Computed values

1. ZrGe$_{2}$SiO$_{8}$ (Cmm2): DFT-LDA cell volume (24 atoms) 230.4 Å³
2. Sc3Co6AlIn2 (C2/m): HISS+SOC cell volume (Z = 2) 331.7 Å³